Calculated properties

- RhNaTe2 (R-3m): PBEsol unit cell volume (hexagonal axes) 299.0 Å³, number of atoms in the cell 12
- SnZnCu2Te2Se2 (C2): r2SCAN+rVV10 unit cell volume (16 atoms) 406.9 Å³
- InI (Cmcm): HSE06 unit cell volume (Z = 4) 308.8 Å³
- GaSc2Y2N5 (Immm): PET-OMat-S (machine-learned potential) unit cell volume (Z = 2) 253.0 Å³
- Cd2InTlF4Cl2 (I4mm): r2SCAN+rVV10 unit cell volume 415.8 Å³, number of formula units Z 2, volume per atom 20.79 Å³
- Dy2O3 (Ia-3): r2SCAN unit cell volume 1190 Å³, number of atoms in the cell 80
- OsWTa2 (Fm-3m): PET-OMat-S (machine-learned potential) unit cell volume (Z = 4) 265.2 Å³
- InAuI4 (I-4): PBEsol+D3 unit cell volume 434.2 Å³, number of formula units Z 2, volume per atom 36.18 Å³
- Ba8SbAs3Br4 (R-3m): r2SCAN+rVV10 unit cell volume (hexagonal axes, 48 atoms) 1872 Å³, volume per atom 38.99 Å³
- Co (Fm-3m): r2SCAN unit cell volume (4 atoms) 43.25 Å³
- Ni2TaMg (P4/mmm): HSE06 unit cell volume 59.39 Å³, number of formula units Z 1
- LiRu2Mn (R-3m): PET-OMat-S (machine-learned potential) unit cell volume (hexagonal axes) 146.5 Å³, number of formula units Z 3